{"compound": "Ag2InGaS4", "space_group": "I-4", "method": "Boltzmann equation in r2SCAN", "wave-like tunneling fraction of the lattice thermal conductivity at 300 K calculated with r2SCAN [%]": 12.62, "lattice thermal conductivity anisotropy ratio κ_max/κ_min at 300 K (BTE, r2SCAN)": 1.13, "minimum principal component of κph(300 K) from the BTE at the r²SCAN level [W m⁻¹ K⁻¹]": 0.76, "mean fractional phonon linewidth ⟨Γ/ω⟩ at T = 300 K from r²SCAN [%]": 3.6, "Tr(κL)/3 at 300 K from DFT (r2SCAN) and the Boltzmann transport equation [W m⁻¹ K⁻¹]": 0.83}